formula, space group, method, remark, result
ordered W0.5Mo0.5N, P-3m1, MACE-MPA-0 (machine-learned potential), -, cell volume 39.82 Å³; number of atoms in the cell 4; volume per atom 9.955 Å³
Hf4Os2Ir5Ge6, I4/mmm, r2SCAN meta-GGA, -, cell volume (34 atoms) 542.0 Å³
In2Te3, P21/c, r2SCAN+rVV10, -, cell volume (Z = 4) 752.4 Å³; volume per atom 37.62 Å³
BiP6F3, P-1, r2SCAN+rVV10, -, cell volume (80 atoms) 1411 Å³
KNO3, R32, PET-MAD-S 1.6+D3(BJ) (machine-learned potential), -, "cell volume (hexagonal axes, 15 atoms) 251.5 Å³"
InAl3As4, R3m, PET-MAD-S 1.6+D3(BJ) (machine-learned potential), -, cell volume (hexagonal axes) 572.8 Å³; number of formula units Z 3; volume per atom 23.87 Å³
IrPd3Pt4, I4/mmm, r2SCAN meta-GGA, -, cell volume (Z = 2) 239.5 Å³
Y2Pd3Au4, C2/m, r2SCAN meta-GGA, -, cell volume 330.8 Å³; number of formula units Z 2
InFeNAs, R3m, r2SCAN meta-GGA, doubtful, "cell volume (hexagonal axes, Z = 6) 404.3 Å³"
Ni4PtGa, Imma, r2SCAN meta-GGA, -, cell volume (24 atoms) 286.6 Å³
Zr2IrGa3, R-3m, PET-OMat-S (machine-learned potential), -, cell volume (hexagonal axes) 308.3 Å³; number of atoms in the cell 18
Pt5In, P-62m, mBEEF, -, cell volume 92.47 Å³; number of formula units Z 1